DFT results

Formula & Space group & Method & Result \\
\hline
Na2N2F & R-3m & r2SCAN meta-GGA & hull distance 20 meV atom⁻¹; cohesive energy per atom 3.77 eV atom⁻¹; DOS at the Fermi level 0.32 per eV per atom; γ_bare 3.80 mJ/(mol K²); volumetric mass density 2.40 g/cm³ \\
Sc₆SiS₅ & C2/m, #12 & r2SCAN meta-GGA & hull distance 3 meV atom⁻¹; cohesive energy per atom 5.55 eV atom⁻¹; DOS at the Fermi level 0.42 per eV per atom; γ_bare 11.9 mJ/(mol K²); volumetric mass density 3.48 g/cm³ \\
Pt₂Ge & I4/mmm, #139 & r2SCAN meta-GGA & hull distance 0.0 meV atom⁻¹; cohesive energy per atom 5.51 eV atom⁻¹; DOS at the Fermi level 0.25 per eV per atom; γ_bare 1.77 mJ/(mol K²); volumetric mass density 15.42 g/cm³; ΔH_f (incl. SOC) -0.384 eV atom⁻¹ \\
Bi₈InSr₄ & Pmm2, #25 & r2SCAN+rVV10 & hull distance 77 meV atom⁻¹; cohesive energy per atom 2.97 eV atom⁻¹; DOS at the Fermi level 0.33 per eV per atom; γ_bare 10.0 mJ/(mol K²); volumetric mass density 8.10 g/cm³; ΔH_f (incl. SOC) -0.608 eV atom⁻¹ \\
Ag₅F & Cmmm, #65 & r2SCAN meta-GGA & hull distance 87 meV atom⁻¹; cohesive energy per atom 2.87 eV atom⁻¹; DOS at the Fermi level 0.23 per eV per atom; γ_bare 3.24 mJ/(mol K²); volumetric mass density 9.52 g/cm³ \\
Zn₂Sr₆N & P2₁/c, #14 & r2SCAN meta-GGA & hull distance 14 meV atom⁻¹; cohesive energy per atom 2.36 eV atom⁻¹; DOS at the Fermi level 0.33 per eV per atom; γ_bare 7.02 mJ/(mol K²); volumetric mass density 3.51 g/cm³ \\
In₃IrNi₂Y₃ & P6̄2m, #189 & r2SCAN meta-GGA & hull distance 57 meV atom⁻¹; cohesive energy per atom 4.59 eV atom⁻¹; DOS at the Fermi level 0.84 per eV per atom; γ_bare 17.73 mJ/(mol K²); volumetric mass density 8.21 g/cm³; ΔH_f (incl. SOC) -0.589 eV atom⁻¹ \\
Y2Au4In3 & P-3m1 & r2SCAN meta-GGA & hull distance 74 meV atom⁻¹; cohesive energy per atom 3.87 eV atom⁻¹; DOS at the Fermi level 0.37 per eV per atom; γ_bare 7.92 mJ/(mol K²); volumetric mass density 11.15 g/cm³; ΔH_f (incl. SOC) -0.642 eV atom⁻¹ \\
Pd₂Ni₂TiZrHfAs₄ & Pm, #6 & r2SCAN meta-GGA & hull distance 21 meV atom⁻¹; cohesive energy per atom 4.98 eV atom⁻¹; DOS at the Fermi level 0.10 per eV per atom; γ_bare 2.6 mJ/(mol K²); volumetric mass density 8.62 g/cm³; ΔH_f (incl. SOC) -0.820 eV atom⁻¹ \\
AuRuY₄ & C2/c, #15 & r2SCAN meta-GGA & hull distance 18 meV atom⁻¹; cohesive energy per atom 4.87 eV atom⁻¹; DOS at the Fermi level 0.87 per eV per atom; γ_bare 12.30 mJ/(mol K²); volumetric mass density 6.92 g/cm³; ΔH_f (incl. SOC) -0.520 eV atom⁻¹ \\
Rh₄Ge₃As & Pm, #6 & r2SCAN meta-GGA & hull distance 0.0 meV atom⁻¹; cohesive energy per atom 5.12 eV atom⁻¹; DOS at the Fermi level 0.27 per eV per atom; γ_bare 5.12 mJ/(mol K²); volumetric mass density 9.61 g/cm³ \\
Al₃MnNb₁₂ & Pmmm, #47 & r2SCAN meta-GGA & hull distance 15 meV atom⁻¹; cohesive energy per atom 5.88 eV atom⁻¹; DOS at the Fermi level 0.98 per eV per atom; γ_bare 37.0 mJ/(mol K²); volumetric mass density 7.50 g/cm³ \\
Ca2Ag6P5 & I4/mmm & r2SCAN meta-GGA & hull distance 117 meV atom⁻¹; cohesive energy per atom 3.28 eV atom⁻¹; DOS at the Fermi level 0.17 per eV per atom; γ_bare 5.3 mJ/(mol K²); volumetric mass density 5.94 g/cm³ \\
IrCo₅Mo₂ & Amm2, #38 & r2SCAN meta-GGA & hull distance 107 meV atom⁻¹; cohesive energy per atom 5.23 eV atom⁻¹; DOS at the Fermi level 0.58 per eV per atom; γ_bare 10.88 mJ/(mol K²); volumetric mass density 11.63 g/cm³; ΔH_f (incl. SOC) 0.020 eV atom⁻¹ \\
CaSr₄Ba₃ & Immm, #71 & r2SCAN meta-GGA & hull distance 6 meV atom⁻¹; cohesive energy per atom 1.93 eV atom⁻¹; DOS at the Fermi level 0.60 per eV per atom; γ_bare 11.28 mJ/(mol K²); volumetric mass density 2.84 g/cm³ \\
Sn₂CuPdLa & P4/nmm, #129 & r2SCAN meta-GGA & hull distance 19 meV atom⁻¹; cohesive energy per atom 4.36 eV atom⁻¹; DOS at the Fermi level 0.41 per eV per atom; γ_bare 4.85 mJ/(mol K²); volumetric mass density 8.22 g/cm³; ΔH_f (incl. SOC) -0.668 eV atom⁻¹ \\
Fe₅Ta & F4̄3m, #216 & r2SCAN meta-GGA & hull distance 0.0 meV atom⁻¹; cohesive energy per atom 5.26 eV atom⁻¹; DOS at the Fermi level 0.58 per eV per atom; γ_bare 8.16 mJ/(mol K²); volumetric mass density 9.98 g/cm³; ΔH_f (incl. SOC) -0.044 eV atom⁻¹ \\
Sn₃Tl₂S₆ & C2/m, #12 & r2SCAN+rVV10 & hull distance 65 meV atom⁻¹; cohesive energy per atom 3.51 eV atom⁻¹; DOS at the Fermi level 0.52 per eV per atom; γ_bare 13.5 mJ/(mol K²); volumetric mass density 5.62 g/cm³; ΔH_f (incl. SOC) -0.426 eV atom⁻¹ \\
GaNiSc₄ & C2/c, #15 & r2SCAN meta-GGA & hull distance 99 meV atom⁻¹; cohesive energy per atom 4.30 eV atom⁻¹; DOS at the Fermi level 0.87 per eV per atom; γ_bare 12.24 mJ/(mol K²); volumetric mass density 4.14 g/cm³ \\
Au₂La₆PN & P2₁/c, #14 & r2SCAN+rVV10 & hull distance 56 meV atom⁻¹; cohesive energy per atom 5.15 eV atom⁻¹; DOS at the Fermi level 0.69 per eV per atom; γ_bare 16.3 mJ/(mol K²); volumetric mass density 7.54 g/cm³; ΔH_f (incl. SOC) -1.028 eV atom⁻¹ \\
NbAgSe₂ & P6₃/mmc, #194 & r2SCAN meta-GGA & hull distance 57 meV atom⁻¹; cohesive energy per atom 4.29 eV atom⁻¹; DOS at the Fermi level 0.15 per eV per atom; γ_bare 1.48 mJ/(mol K²); volumetric mass density 6.83 g/cm³ \\
Y₂B₃C₂ & Cmmm, #65 & r2SCAN meta-GGA & hull distance 3 meV atom⁻¹; cohesive energy per atom 6.61 eV atom⁻¹; DOS at the Fermi level 0.29 per eV per atom; γ_bare 4.83 mJ/(mol K²); volumetric mass density 4.59 g/cm³ \\
Ga₅CuNi₆ & Cmmm, #65 & r2SCAN meta-GGA & hull distance 26 meV atom⁻¹; cohesive energy per atom 4.16 eV atom⁻¹; DOS at the Fermi level 0.46 per eV per atom; γ_bare 13.2 mJ/(mol K²); volumetric mass density 9.01 g/cm³ \\
SnY₄Se₂S & Imma, #74 & r2SCAN+rVV10 & hull distance 47 meV atom⁻¹; cohesive energy per atom 5.49 eV atom⁻¹; DOS at the Fermi level 0.31 per eV per atom; γ_bare 5.92 mJ/(mol K²); volumetric mass density 5.59 g/cm³; ΔH_f (incl. SOC) -1.821 eV atom⁻¹ \\
L21 GaCu₂Sc & - & r2SCAN meta-GGA & hull distance 21 meV atom⁻¹; cohesive energy per atom 4.06 eV atom⁻¹; DOS at the Fermi level 0.32 per eV per atom; γ_bare 3.04 mJ/(mol K²); volumetric mass density 6.97 g/cm³ \\
Al₄Ag₂Ca₃ & C2/m, #12 & r2SCAN meta-GGA & hull distance 42 meV atom⁻¹; cohesive energy per atom 3.25 eV atom⁻¹; DOS at the Fermi level 0.41 per eV per atom; γ_bare 8.64 mJ/(mol K²); volumetric mass density 3.61 g/cm³ \\
CePa3N4 & Cmmm & r2SCAN meta-GGA & hull distance 9 meV atom⁻¹; cohesive energy per atom 7.06 eV atom⁻¹; DOS at the Fermi level 0.64 per eV per atom; γ_bare 12.00 mJ/(mol K²); volumetric mass density 12.07 g/cm³; ΔH_f (incl. SOC) -1.798 eV atom⁻¹ \\
G-phase Ni₁₆Hf₆Ge₇ & - & r2SCAN meta-GGA & hull distance 0.0 meV atom⁻¹; cohesive energy per atom 5.41 eV atom⁻¹; DOS at the Fermi level 0.52 per eV per atom; γ_bare 35.7 mJ/(mol K²); volumetric mass density 10.99 g/cm³; ΔH_f (incl. SOC) -0.593 eV atom⁻¹ \\
AlAu₂Pd₂ & I4/mmm, #139 & r2SCAN meta-GGA & hull distance 0.0 meV atom⁻¹; cohesive energy per atom 4.24 eV atom⁻¹; DOS at the Fermi level 0.29 per eV per atom; γ_bare 3.40 mJ/(mol K²); volumetric mass density 13.48 g/cm³; ΔH_f (incl. SOC) -0.506 eV atom⁻¹ \\
τ-boride AlNi₂₀B₁₄ & - & r2SCAN meta-GGA & hull distance 32 meV atom⁻¹; cohesive energy per atom 5.52 eV atom⁻¹; DOS at the Fermi level 0.62 per eV per atom; γ_bare 51.1 mJ/(mol K²); volumetric mass density 7.59 g/cm³ \\
Ni₁₅Ge₄Si & P4/mmm, #123 & r2SCAN meta-GGA & hull distance 0.0 meV atom⁻¹; cohesive energy per atom 4.78 eV atom⁻¹; DOS at the Fermi level 0.47 per eV per atom; γ_bare 22.4 mJ/(mol K²); volumetric mass density 9.14 g/cm³ \\
Sn₂Pt₅ & P4/mmm, #123 & r2SCAN meta-GGA & hull distance 34 meV atom⁻¹; cohesive energy per atom 5.38 eV atom⁻¹; DOS at the Fermi level 0.18 per eV per atom; γ_bare 3.01 mJ/(mol K²); volumetric mass density 16.39 g/cm³; ΔH_f (incl. SOC) -0.341 eV atom⁻¹ \\